{"formula": "Fe5Sb3As", "sg": "Imm2, No. 44", "xc": "r²SCAN", "mean bond length at the As site for 7-fold coordination [Å]": 2.637}